DFT-r2SCAN run on KThF5 (space group C2/c) finished: energy above hull = 34 meV/atom, cohesive energy = 5.68 eV/atom, density = 5.26 g/cm³, formation energy with spin-orbit coupling = -4.081 eV/atom
DFT-r2SCAN run on Y4Mg3Cd (space group P4/mmm) finished: energy above hull = 2 meV/atom, cohesive energy = 3.02 eV/atom, density = 4.11 g/cm³